Simulation summary

formula & space group & functional & reflectance dip wavelength [nm] & dip reflectivity R$_{dip}$ [%] \\
\hline
ZrTa$_2$Al & P4mm & r²SCAN & 560 & 53 \\
Sr3AgIn & Cmcm & r²SCAN & 520 & 41 \\
Nd$_3$Ni$_6$Ga$_2$ & Im$\bar{3}$m & r²SCAN & 410 & 48 \\
YNi$_2$Al$_3$ & P6/mmm & r²SCAN & 450 & 41 \\
Y$_3$Pd$_4$Si$_4$ & Immm & r²SCAN & 410 & 29 \\
V$_4$Mo$_5$Cr & P4/mmm & r²SCAN & 440 & 56 \\
Hf$_2$ZnSb$_3$ & P$\bar{4}$m2 & r²SCAN & 550 & 40 \\
Sr$_2$In$_3$Ge & Pmm2 & r²SCAN & 480 & 44 \\